{"formula": "SrTaF7", "sg": "P21/m", "case": "F vacancy, site 2e at 0.65 0.25 0.05", "xc": "DFT-HSE06", "remark": "further charges may be stable", "transition level above valence band (+1/0) [eV]": 6.42, "transition level below conduction band (+1/0) [eV]": 1.42}
{"formula": "monoclinic SrLaMgTaO6", "sg": "No. 7", "case": "O monovacancy, Wyckoff site 2a, x = 0.0, y = 0.48, z = 0.79", "xc": "DFT-HSE06", "transition level above valence band (+2/+1) [eV]": 3.56, "transition level below conduction band (+2/+1) [eV]": 2.24, "transition level above valence band (+1/0) [eV]": 4.30, "transition level below conduction band (+1/0) [eV]": 1.50, "transition level above valence band (0/-1) [eV]": 5.13, "transition level below conduction band (0/-1) [eV]": 0.67}
{"formula": "tetragonal germania", "case": "Ga–Ga defect pair (Ga_Ge–Ga_Ge)", "xc": "DFT-HSE06", "transition level above valence band (0/-1) [eV]": 0.29, "transition level below conduction band (0/-1) [eV]": 3.45, "transition level above valence band (-1/-2) [eV]": 0.79, "transition level below conduction band (-1/-2) [eV]": 2.95}
{"formula": "β-silicon nitride", "case": "Mg–Mg defect pair (Mg_Si–Mg_Si)", "xc": "DFT-HSE06", "remark": "the host may rearrange around Mg_Si–Mg_Si(+1); a lower state of Mg_Si–Mg_Si(+1) may be missing; the host may rearrange around Mg_Si–Mg_Si(0)", "transition level above valence band (+1/0) [eV]": 0.06, "transition level below conduction band (+1/0) [eV]": 5.71}
{"formula": "monoclinic CuBSeS", "sg": "No. 9", "case": "S-on-B antisite defect", "xc": "DFT-HSE06", "transition level above valence band (+1/0) [eV]": 0.22, "transition level below conduction band (+1/0) [eV]": 2.16, "transition level above valence band (0/-1) [eV]": 0.62, "transition level below conduction band (0/-1) [eV]": 1.76, "transition level above valence band (-1/-2) [eV]": 1.78, "transition level below conduction band (-1/-2) [eV]": 0.59}
{"formula": "Mg2(BO3)F", "sg": "Pnma", "case": "N on O's site, site 4c at 0.24 0.25 0.0", "xc": "r²SCAN with HSE06 band edges", "transition level above valence band (0/-1) [eV]": 2.98, "transition level below conduction band (0/-1) [eV]": 3.56}
{"formula": "triclinic FeSi4As4", "sg": "No. 1", "case": "Fe monovacancy", "xc": "r²SCAN with HSE06 band edges", "transition level above valence band (0/-1) [eV]": 1.30, "transition level below conduction band (0/-1) [eV]": 0.44, "transition level above valence band (-1/-2) [eV]": 1.56, "transition level below conduction band (-1/-2) [eV]": 0.19}
{"formula": "monoclinic hafnia", "sg": "No. 14", "case": "Li–S defect pair (Li_i–S_O)", "xc": "DFT-r2SCAN", "remark": "a level of S_O–Li_i may be missing", "transition level above valence band (+3/+1) [eV]": 1.07}
{"formula": "tetragonal lanthanum oxytelluride", "sg": "No. 139", "case": "F at the Te position", "xc": "r²SCAN with HSE06 band edges", "transition level above valence band (+1/0) [eV]": 2.29, "transition level below conduction band (+1/0) [eV]": 0.49}
{"formula": "orthorhombic cobalt phosphoselenide", "sg": "No. 61", "case": "F at the Se position", "xc": "r²SCAN with HSE06 band edges", "remark": "further charges may be stable", "transition level above valence band (+1/0) [eV]": 1.12, "transition level below conduction band (+1/0) [eV]": 0.35}
{"formula": "zinc-blende SiGe", "sg": "F-43m", "case": "As on Si's site next to interstitial F, an ordered alloy", "xc": "DFT-r2SCAN", "remark": "As_Si–F_i(+2) can rearrange into a lower defect", "transition level above valence band (+2/0) [eV]": -0.19}
{"formula": "BiInTeS2", "sg": "P21/m", "case": "In vacancy", "xc": "r²SCAN+rVV10 with HSE06 band edges", "remark": "further charges may be stable", "transition level above valence band (+3/+1) [eV]": 0.38, "transition level below conduction band (+3/+1) [eV]": 1.24, "transition level above valence band (+1/-1) [eV]": 0.64, "transition level below conduction band (+1/-1) [eV]": 0.97, "transition level above valence band (-1/-3) [eV]": 1.11, "transition level below conduction band (-1/-3) [eV]": 0.50}